Calculated properties

amorphous Hf70Cu30 by r²SCAN (remark: a learned potential made the glass; this method failed its lab check) → total thermal conductivity k (600 K) 8.65 W/(m K)
a-Zr<sub>55</sub>Al<sub>27</sub>Ni<sub>18</sub> by r²SCAN (remark: a learned potential made the glass; this method failed its lab check) → total thermal conductivity k (600 K) 8.57 W/(m K)
amorphous Ni64Al20P16 by r²SCAN (remark: a learned potential made the glass; this method failed its lab check) → total thermal conductivity k (100 K) 2.13 W/(m K), total thermal conductivity k (150 K) 3.02 W/(m K), total thermal conductivity k (200 K) 3.86 W/(m K), total thermal conductivity k (250 K) 4.69 W/(m K), total thermal conductivity k (400 K) 7.19 W/(m K), total thermal conductivity k (500 K) 8.87 W/(m K)
a-W<sub>70</sub>Si<sub>20</sub>P<sub>10</sub> (at.%) by r²SCAN (remark: a learned potential made the glass; this method failed its lab check) → total thermal conductivity k (600 K) 9.08 W/(m K)
a-W<sub>79</sub>Si<sub>21</sub> by r²SCAN (remark: a learned potential made the glass; some cells are partly ordered; this method failed its lab check) → total thermal conductivity k (100 K) 1.94 W/(m K), total thermal conductivity k (150 K) 2.75 W/(m K), total thermal conductivity k (200 K) 3.52 W/(m K), total thermal conductivity k (250 K) 4.28 W/(m K), total thermal conductivity k (400 K) 6.57 W/(m K), total thermal conductivity k (500 K) 8.13 W/(m K)
a-Ni<sub>57</sub>Ta<sub>43</sub> by r²SCAN (remark: a learned potential made the glass; this method failed its lab check) → total thermal conductivity k (600 K) 9.62 W/(m K)
non-crystalline Mo<sub>47</sub>Ti<sub>20</sub>N<sub>33</sub> by r²SCAN (remark: a learned potential made the glass; this method failed its lab check) → total thermal conductivity k (100 K) 1.76 W/(m K), total thermal conductivity k (150 K) 2.51 W/(m K), total thermal conductivity k (200 K) 3.21 W/(m K), total thermal conductivity k (250 K) 3.89 W/(m K), total thermal conductivity k (400 K) 5.87 W/(m K), total thermal conductivity k (500 K) 7.19 W/(m K)